Simulation summary

1. La₂YMg₂ (space group No. 65): r2SCAN optical dielectric constant (real part, 633 nm) -10, imaginary relative permittivity (2nk) at 633 nm 19
2. Y₂Co₃P₄ (space group No. 115): r2SCAN optical dielectric constant (real part, 633 nm) 3.2, imaginary relative permittivity (2nk) at 633 nm 16
3. MgAu5As (space group P4/mmm): r2SCAN optical dielectric constant (real part, 633 nm) -16, imaginary relative permittivity (2nk) at 633 nm 12
4. Mg₃Pd₂In₂ (space group No. 166): r2SCAN optical dielectric constant (real part, 633 nm) -4.0, imaginary relative permittivity (2nk) at 633 nm 20
5. Mg₄CuAg₃ (space group No. 123): r2SCAN optical dielectric constant (real part, 633 nm) -14, imaginary relative permittivity (2nk) at 633 nm 22
6. CaPtAgAl5 (space group Imm2): r2SCAN optical dielectric constant (real part, 633 nm) 0.76, imaginary relative permittivity (2nk) at 633 nm 23
7. Co5Ni (space group Cmmm): r2SCAN optical dielectric constant (real part, 633 nm) -11, imaginary relative permittivity (2nk) at 633 nm 19
8. Sr2Pt4Bi3Sb (space group P-4m2): r2SCAN+rVV10 optical dielectric constant (real part, 633 nm) -3.4, imaginary relative permittivity (2nk) at 633 nm 16
9. TiW₅ (space group No. 65): r2SCAN optical dielectric constant (real part, 633 nm) -1.5, imaginary relative permittivity (2nk) at 633 nm 25
10. V₃Fe (space group No. 225): r2SCAN optical dielectric constant (real part, 633 nm) 0.77, imaginary relative permittivity (2nk) at 633 nm 34
11. LaAu2 (space group P6/mmm): r2SCAN optical dielectric constant (real part, 633 nm) -7.5, imaginary relative permittivity (2nk) at 633 nm 7.0
12. Tl₃Ca₂CeSe₆ (space group No. 12): r2SCAN+rVV10 optical dielectric constant (real part, 633 nm) 6.5, imaginary relative permittivity (2nk) at 633 nm 5.4